Simulation summary

Q: What does r²SCAN give for CsCl-type LiPb?
A: The ⟨V_Bader⟩(Li) is 4.0 Å^3 and the ⟨V_Bader⟩(Pb) is 40.4 Å^3.